{"compound": "Au1 P2 Sn1", "space_group": "#12", "method": "r²SCAN", "elastic constant (C46) [GPa]": 0.8}
{"compound": "1:2 ordered perovskite Ba3MgTa2O9", "method": "r²SCAN", "mean on site force constant (Ba) [N/m]": 116, "mean on site force constant (Mg) [N/m]": 140, "mean on site force constant (Ta) [N/m]": 509, "mean on site force constant (O) [N/m]": 188}
{"compound": "C3H9ClN4O7", "space_group": "#2", "method": "r²SCAN+rVV10", "shear modulus [GPa]": 8.1, "Young's modulus [GPa]": 21.2, "Poisson ratio": 0.30, "density [g/cm³]": 1.80, "hydrostatic bulk modulus [GPa]": 17.0, "universal anisotropy index": 1.8}
{"compound": "Si-I", "system": "holes", "method": "r²SCAN + spin-orbit coupling", "remark": "The undoped crystal's own electrons and holes change the coefficient by 10 μV/K or more up to 10¹⁹ per cm³ at 900 K, and the second set's often at heavier doping and lower temperature too. Those values hang on the gap, and on giving electrons and holes the same relaxation time. r2SCAN usually makes a gap too narrow. HSE06 gives these bands a gap of 1.13 eV", "highest power factor over relaxation time (300 K) [×10¹⁰ W/(m K² s)]": 16, "highest power factor over relaxation time (600 K) [×10¹⁰ W/(m K² s)]": 42, "highest power factor over relaxation time (900 K) [×10¹⁰ W/(m K² s)]": 75}
{"compound": "Fr1 O3 Pa1", "space_group": "#221", "method": "r²SCAN", "bulk modulus [GPa]": 141}
{"compound": "Ba1 Se1 Sr1 Te1(10-11)", "space_group": "#160", "system": "terminated by half a layer of Ba over Te, from the bulk band edges", "method": "HSE", "surface electron affinity [eV]": 1.9}
{"compound": "Ga1 Ir1 Ni3", "space_group": "#14", "method": "r²SCAN", "sizes of spin moments (with spin-orbit coupling, Ir) [μB]": 0.39, "net spin moment (with spin-orbit coupling) [μB per formula unit]": 1.65}
{"compound": "Eu1 Mo2 O8 Tl1", "space_group": "#60", "method": "r²SCAN", "shear modulus [GPa]": 14.9, "Young's modulus [GPa]": 39.4, "Poisson ratio": 0.33, "density [g/cm³]": 5.79, "hydrostatic bulk modulus [GPa]": 33.7, "universal anisotropy index": 2.3}
{"compound": "zinc-blende SiGe", "space_group": "F-43m", "system": "Sn on Ge's site next to interstitial F, an ordered alloy", "method": "r²SCAN", "remark": "Sn_Ge(0) can rearrange into a lower defect; F_i(+1) can rearrange into a lower defect; F_i can rearrange into a lower defect", "binding energy (positive if they attract) (Sn_Ge(0) + F_i(+1) → Sn_Ge–F_i(+1)) [eV]": 0.10}
{"compound": "Sr2RhSi", "space_group": "Amm2", "method": "r²SCAN", "unscreened plasma energy of free electrons [eV]": 3.48, "least unscreened plasma energy over polarisations [eV]": 1.40, "lowest plasmon [eV]": 6.53, "plasmonic quality −ε1/ε2 at 633 nm": 0.25, "sunlight absorbed by an opaque piece [%]": 48}
{"compound": "Ba3 Ge4 Pd4", "space_group": "#71", "method": "r²SCAN", "nearest neighbours (Ge–Ge) [Å]": 2.46, "nearest neighbours (Pd–Ge) [Å]": 2.54, "nearest neighbours (Ba–Ge) [Å]": 3.39, "nearest neighbours (Ba–Pd) [Å]": 3.39}
{"compound": "Hf2 N1 P1 S1", "space_group": "#11", "method": "r²SCAN+rVV10", "formation energy [eV/atom]": -1.6}
{"compound": "FeNiPt2", "space_group": "P4/mmm", "method": "GGA-PBEsol", "electron phonon coupling lambda (carriers by spin, minority)": 0.38, "transport electron phonon coupling (carriers by spin, minority)": 0.45}
{"compound": "Al2Se3S2", "space_group": "Cm", "method": "GGA-PBEsol", "volume [Å³/atom]": 22}
{"compound": "O8 P2 Sn1 Sr1", "space_group": "#15", "system": "Cl on the O site, at (0.05, 0.28, 0.1), Wyckoff 8f, defect E_form minimized over allowed chemical potentials", "method": "r²SCAN with HSE06 band edges", "formation energy with Fermi level in mid gap [eV]": 0.94}
{"compound": "Cd1 Cu2 P8", "space_group": "#14", "system": "temperature: 300, carriers: holes, doping: 19", "method": "phonons at Γ and the response to a field (r²SCAN+rVV10)", "static permittivity, as AMSET was given it": 18.1, "polar phonon's effective energy [meV]": 9}